Computed values

When Au₂Ca (I4/mmm) (wavelength: 633, thickness: 10) is calculated with PBEsol, for the best-conducting or the mean polarisation, the lowest plasmon energy (best-conducting or mean polarization) is 2.78 eV.
When a neutral Si vacancy defect (Vac_{Si}) in HP1-SiS₂ (Si-rich regime) is calculated with DFT-r2SCAN, the formation energy is 4.4 eV.